{"compound": "P63mc MoN(10-10) on Fm-3m Au(100)", "method": "r2SCAN+rVV10", "ideal work of separation [J/m²]": 2.28, "shortest interatomic distance across the interface [Å]": 2.16, "contact potential [eV]": -0.894}